Computed values

formula	symmetry	method	remark	result
Tl2Cu2STe	Amm2	r2SCAN meta-GGA	-	conventional cell volume 334.5 Å³; number of atoms in the cell 12; volume per atom 27.87 Å³
Ir2TaV5	#115	r2SCAN meta-GGA	-	volume of the unit cell 112.8 Å³; number of atoms in the cell 8
Ga2In2P3As	#8	GFN1-xTB (tight binding)	-	unit cell volume 387.3 Å³; number of formula units Z 2; volume per atom 24.21 Å³
Y4S2TeSeH4	#12	DFT (PBEsol)	-	unit cell volume 384.0 Å³; number of formula units Z 2
ZnAgAuPt	#99	DFT (PBEsol)	-	unit cell volume (4 atoms) 61.66 Å³
CdTbCsSe3	#63	RPBE	-	volume of the unit cell 848.2 Å³; number of formula units Z 4
InAgTe2	#26	r2SCAN+rVV10	-	unit cell volume 267.3 Å³; number of atoms in the cell 8
P2S3	P21/c	PET-OMAD-S+D3(BJ) (machine-learned potential)	doubtful: it relaxed to a cell whose proportions differ from the given one's by over 8%	unit cell volume 381.7 Å³; number of atoms in the cell 20; volume per atom 19.08 Å³
Sn2ZnMgAs4	#82	r2SCAN+SOC	-	unit cell volume 423.2 Å³; number of formula units Z 2
Pd6InTe	#123	optB88-vdW	-	volume of the unit cell (8 atoms) 136.7 Å³
ordered Hf0.5Zr0.25Ti0.25N	#166	r2SCAN meta-GGA	-	conventional cell volume (hexagonal axes) 269.5 Å³; number of atoms in the cell 24
VMg4O5	#12	r2SCAN+U	-	unit-cell volume (20 atoms) 189.2 Å³; volume per atom 9.460 Å³
ordered Cd0.5Hg0.5TlCl	#115	HSE06 hybrid DFT	-	conventional cell volume 189.3 Å³; number of atoms in the cell 6
Pb2K2O3	#199	r2SCAN meta-GGA	-	unit-cell volume (Z = 4) 603.1 Å³; volume per atom 21.54 Å³
Zn2Pt4Sc2PrLa	#21	r2SCAN meta-GGA	-	unit-cell volume (Z = 2) 414.8 Å³
FeZr2Hf	#36	SevenNet-0 (machine-learned potential)	-	cell volume 319.5 Å³; number of atoms in the cell 16
K3TlBr6	P21/c	r2SCAN+rVV10	-	unit cell volume 681.2 Å³; number of formula units Z 2
Sc3ZnGa3Ge2	P-62m	AM05	-	unit cell volume 155.0 Å³; number of atoms in the cell 9
Ir3RuMn2	#123	r2SCAN meta-GGA	-	conventional cell volume (Z = 1) 82.32 Å³
Sn2Ir	#225	MS1	-	unit cell volume (12 atoms) 254.4 Å³; volume per atom 21.20 Å³
Co3Zr	#221	SevenNet-l3i5 (machine-learned potential)	-	volume of the unit cell (Z = 1) 52.89 Å³
ScFr6Sb3	#11	r2SCAN+rVV10	-	unit cell volume 961.0 Å³; number of formula units Z 2; volume per atom 48.05 Å³
BaFeRhP2	I-4m2	DFT (PBEsol)	-	unit-cell volume (10 atoms) 182.9 Å³
Pt3Zr3Lu2	#63	r2SCAN meta-GGA	-	unit-cell volume 659.2 Å³; number of formula units Z 4; volume per atom 20.60 Å³
CoFe2MnB4	#6	r2SCAN meta-GGA	-	cell volume V (8 atoms) 64.32 Å³
ordered Ba0.25Sr0.75Cl2	#221	DFT (PBEsol)	-	cell volume V 342.4 Å³; number of atoms in the cell 12
zincite (ZnO)	-	PBE+D3(BJ)	-	cell volume 48.65 Å³; number of formula units Z 2; volume per atom 12.16 Å³
V2InN	R3m	SG4	-	conventional cell volume (hexagonal axes) 152.8 Å³; number of formula units Z 3
BaAuBi3	Pmn21	r2SCAN+rVV10	-	unit-cell volume (10 atoms) 323.2 Å³
BaGa4Sn	P3m1	r2SCAN meta-GGA	-	unit-cell volume 145.8 Å³; number of formula units Z 1; volume per atom 24.30 Å³
FrCuF3	Pbcn	r2SCAN meta-GGA	-	cell volume 383.8 Å³; number of atoms in the cell 20
MnPt	#166	HSE06 hybrid DFT	not the ground state; doubtful	conventional cell volume (hexagonal axes, Z = 6) 154.4 Å³